DFT results

LDA predicts that CsCu2BiCl6 in R-3 has a volume of the conventional unit cell (hexagonal axes) of 916.1 Å³ and a number of atoms in the cell of 30.
PBEsol gives GaZnSc2 in Fm-3m a unit cell volume (Z = 4) of 287.8 Å³ and a volume per atom of 17.99 Å³.